Simulation summary

Within r²SCAN+rVV10, orthorhombic Ba7PSe5 (No. 63) is found to have a formation energy per atom of -2.04 eV/atom. Sn_As (site 2 of 2) in tetragonal Ti3Ni4As4 (No. 121) (1 in 12) was studied in DFT-r2SCAN, where its cell length a equals 5.613 Å, its c equals 11.06 Å, its mean distance between the dopant and its 4 nearest neighbours equals 2.543 Å and its relative variation of the volume per atom equals 1.468 %.